PBEsol predicts that antifluorite Na2Se (under uniaxial strain of +1.5% in the [001] direction) (remark: without LO-TO splitting) has a top optical phonon of 177 cm-1.
PBE gives ZrCs2Cl6 in Fm-3m a density of 3.02 g/cm³, an energy above competing phases of -132 meV/atom and a cohesive energy of 3.86 eV/atom. In the lab, it shows a density of 3.33 g/cm³ (cubic).
mBJ gives ZnSr2P2 in Ibam a mean electron mass of 0.69 m_e.
r2SCAN+U gives MoCs2F4 in P4/mmm an energy of formation of -2.7 eV/atom.